Calculated properties

Formula	Symmetry	Functional	Result
MoTi3S8	Cmmm	r2SCAN meta-GGA	unit cell volume (Z = 2) 464.4 Å³
RbKNaRhH6	P3m1	HSE06 hybrid DFT	unit cell volume (Z = 1) 174.3 Å³; volume per atom 17.43 Å³